With r²SCAN, we obtain for TiTaNi14 [P4/mmm] an average QTAIM charge of Ti of 1.47 e, an average QTAIM charge of Ta of 1.33 e and an average QTAIM charge of Ni of -0.20 e.